{"compound": "CoMnSi₂(101) surface", "space_group": "P2₁", "system": "spin polarisation off", "method": "DFT-PBEsol", "WF [eV]": 5.05}